vdW-DF3-opt1 run on Ti₂Ag (I4/mmm) finished: cell volume V = 100.1 Å³, number of formula units Z = 2
HSE06 run on ErZrCo₂ (Fm3̄m) finished: unit cell volume (16 atoms) = 289.5 Å³
HSE06+D3 run on Ta₂AlC MAX phase finished: volume of the unit cell = 109.8 Å³, number of formula units Z = 2
r2SCAN run on Cd₃HgZn₂Se₆ (Cm) finished: cell volume (24 atoms) = 641.7 Å³, volume per atom = 26.74 Å³
r2SCAN+D3(BJ) run on In₂Sb₂S₃Se₃ (R3m) finished: volume of the unit cell (hexagonal axes, 30 atoms) = 744.8 Å³
PET-OMat-S (machine-learned potential) run on W₄Cr₃ReSn₄ (Amm2) finished: unit-cell volume = 428.3 Å³, number of atoms in the cell = 24
r2SCAN run on Tc₃Ge₅ (Pnna) finished: volume of the conventional unit cell (32 atoms) = 488.3 Å³
r2SCAN run on K₃LuSb₂ (Ibam) finished: cell volume V = 1001 Å³, number of formula units Z = 4, volume per atom = 41.71 Å³
HSE06 run on strontium dialuminate (C2/c) finished: cell volume V = 628.8 Å³, number of atoms in the cell = 48
LDA run on B₄Sb₃P (P4̄3m) finished: unit cell volume (8 atoms) = 125.5 Å³
r2SCAN+rVV10 run on InAs₂Se₆ (C2/c) finished: cell volume = 1102 Å³, number of formula units Z = 4
LDA run on CsCl-type platinum manganese (remark: not the ground state) finished: conventional cell volume = 28.05 Å³, number of formula units Z = 1, volume per atom = 14.03 Å³